Q: What does DFT (PBEsol) give for Ta substituting for Nb (Ta(Nb)) in NbGaF6 in #149 (1-in-6 replacement) (remark: doubtful)?
A: The energy of substitution is -0.75 eV.

Task: estimate the DFT (r2SCAN) result for La3Pt3Ga in #12.
Answer: Bader volume averaged over La sites 22.2 Å³, Bader volume averaged over Pt sites 28.4 Å³ and Bader volume averaged over Ga sites 16.7 Å³

Q: What does r2SCAN with HSE06 band edges give for an As monovacancy (V(As)) in Zn2Si2SbAs3 in #5 (4c site (0.25, 0.27, 0.74), most favorable growth conditions for this defect) (remark: further charges may be stable)?
A: The formation energy E_f of the defect with charge +1 for a Fermi level at the top of the valence band is 1.94 eV, the formation energy E_f of the defect with charge 0 for a Fermi level at the top of the valence band is 2.70 eV, the formation energy E_f of the defect with charge -1 for a Fermi level at the top of the valence band is 2.80 eV, the formation energy E_f of the defect with charge -2 for a Fermi level at the top of the valence band is 3.83 eV and the formation energy E_f of the defect with charge -3 for a Fermi level at the top of the valence band is 5.25 eV.

Task: estimate the hybrid DFT (HSE06) result for HfZrSi in #194.
Answer: second-order elastic constant C33 242.0 GPa, second-order elastic constant C44 79.00 GPa, ν_VRH 0.262, longitudinal wave velocity of the polycrystalline aggregate 5.191 km/s, polycrystalline transverse sound velocity 2.946 km/s and θD from the mean sound velocity 368.8 K